According to r2SCAN+rVV10, 2H-LaBr₂ (remark: without LO-TO splitting) has a highest zone-center phonon frequency of 199 cm⁻¹.
At the PET-OMat-S+D3(BJ) (machine-learned potential) level, C5H8Cl8Ta2O5 (space group P21/c) (remark: without LO-TO splitting) shows a highest zone-center phonon frequency of 3143 cm⁻¹.
According to r2SCANh, ordered K₀.₈₇₅Na₀.₁₂₅NbO₂F₂ (space group P1) (remark: without LO-TO splitting) has a highest zone-center phonon frequency of 980 cm⁻¹.
At the r2SCAN meta-GGA level, CsOH (space group Pnma) (remark: without LO-TO splitting) shows a highest zone-center phonon frequency of 3630 cm⁻¹.